vacancy-ordered double perovskite cesium hexabromotellurate(IV) | DD-r2SCANH | calculated minimum direct energy gap: 3.898 eV
AuInS₂ (R3̄m, no. 166), uniaxial strain ∥ [0001]: +2% | PBEsol | calculated minimum direct energy gap: 0.754 eV
Ga3AlP2Sb2 (Cmm2) | HSE06 | calculated minimum direct energy gap: 0.962 eV
LuAuTe₂ (R3̄m, no. 166) | OFR2 | calculated minimum direct energy gap: 1.270 eV
MgZnHg4S2Se4 (Cm) | HSE06 | calculated minimum direct energy gap: 1.024 eV
Li₂AcBS₄ (I4̄2m, no. 121), (100) facet, t_film = 12.6 Å | r2SCAN | calculated minimum direct energy gap: 2.370 eV
magnesium boronitride (P4/mmm, no. 123) | r2SCAN+SOC | calculated minimum direct energy gap: 0.866 eV
Mg₆Zn₄Se₂TeS₇ (Pm, no. 6) | HSE06 | calculated minimum direct energy gap: 1.981 eV
TiSeHBr (R3m, no. 160), lattice parameters set to HfSeHBr values | HSE06+D3(BJ) | calculated minimum direct energy gap: 1.864 eV
CsScS₂ (P6₃/mmc, no. 194) | DD-r2SCANH | calculated minimum direct energy gap: 4.169 eV
Pb₅Sn₂S₅Se₂ (R3m, no. 160) | GW (G0W0 from r2SCAN) | calculated minimum direct energy gap: 0.258 eV
Hf₂ZrS₄Se₂ (Cm, no. 8), 2D sheet, 2-layer stack | HSE06+D3 | calculated minimum direct energy gap: 1.658 eV | harmonic average of the effective mass of holes over crystal directions: 0.238 m_0